Calculated properties

- AlGa3S2Te4 in P1: DFT-r2SCAN volume of the conventional unit cell 293.6 Å³, number of formula units Z 1
- chalcopyrite ZnSnAs2: DFT-r2SCAN cell volume 404.7 Å³, number of atoms in the cell 16, volume per atom 25.29 Å³
- B2 PtAl in Pm-3m: DFT-r2SCAN unit cell volume 28.82 Å³, number of atoms in the cell 2, volume per atom 14.41 Å³
- zincite (ZnO): DFT (LDA) volume of the unit cell 45.72 Å³, number of atoms in the cell 4
- Au3AgIn in P3m1: DFT-PBE unit cell volume 104.8 Å³, number of formula units Z 1
- hexagonal Hf3ZrC4 in P-6m2: PET-MAD-S 1.6 (machine-learned potential) unit cell volume 101.0 Å³, number of formula units Z 1
- cubic AgCd in Pm-3m: DFT-PBE unit cell volume 38.62 Å³, number of atoms in the cell 2
- Fe2Co3Mn3 in Pmmm: MEAM (force field) unit cell volume 92.82 Å³, number of atoms in the cell 8
- simple cubic Bi: SevenNet-l3i5 (machine-learned potential) unit cell volume 35.17 Å³, number of atoms in the cell 1
- trigonal K2FeIO6 in P-3m1: DFT-r2SCAN volume of the unit cell 504.8 Å³, number of formula units Z 4
- Zr4TcZn3 in P4/mmm: DFT-r2SCAN cell volume V 146.1 Å³, number of atoms in the cell 8, volume per atom 18.26 Å³
- spinel CdSc2S4: PET-OMat-S (machine-learned potential) unit cell volume 1271 Å³, number of formula units Z 8, volume per atom 22.69 Å³
- orthorhombic TiVSi4 in F222: MACE-MPA-0 (machine-learned potential) unit cell volume 317.3 Å³, number of atoms in the cell 24, volume per atom 13.22 Å³
- AlNbO4 in Cmc21: DFT-PBEsol unit cell volume (Z = 4) 285.0 Å³
- trigonal Ga2AlPAs2 in P3m1: GFN1-xTB (tight binding) volume of the unit cell 136.9 Å³, number of formula units Z 1
- monoclinic Hf2ZnSi2 in C2/m: DFT-r2SCAN unit cell volume (20 atoms) 326.0 Å³